monoclinic Na4Al3BS8 (space group C2, #5) was studied in r2SCAN+rVV10, where its bulk modulus B equals 47 GPa.

clausthalite (PbSe) was studied in PBEsol, where its mean phonon thermal conductivity κph at a temperature of 300 K equals 2.024 W/mK and its mean κ_lat of the monoisotopic crystal at room temperature equals 2.035 W/mK. Experimentally, it has a thermal conductivity of 0.017 W/(cm K) (298 K, lattice part).

Within r2SCAN, InSn (space group P213) is found to have a density of 6.94 g/cm^3, a cohesive energy per atom of 2.73 eV atom⁻¹ and a density of states at the Fermi energy of 0.542 per eV per atom.

monoclinic CdS2O7 (space group C2, #5) was studied in HSE06, where its theoretical bandgap energy equals 6.11 eV.

Zr3Si5 on Si, 1/3 Zn in plane 1, doped to 3 × 10²⁰ cm⁻³ was studied in PBE, where its work of separation per unit area equals 2.60 J/m², its EF depth into the slab bands equals 0.00 eV, its log10 of the n-type contact resistance-area product equals -9.25 Ω cm² and its log10 of the p-type specific contact resistivity equals -8.71 Ω cm².

tetragonal Y4SiBi3 (space group I4/mmm, #139) was studied in r2SCAN, where its density equals 6.98 g/cm^3, its E_compound − E_competing phases equals 126 meV per atom and its density of states at the Fermi energy equals 0.32 per eV per atom.

Within PBE, the (100) surface of MgIn3 (space group I4/mmm) (4.6 Å film) is found to have a surface energy σ of 0.50 J/m².

monoclinic NaAcO2 (space group C2/c, #15) was studied in r2SCAN, where its atomic volume equals 18.2 Å3/atom.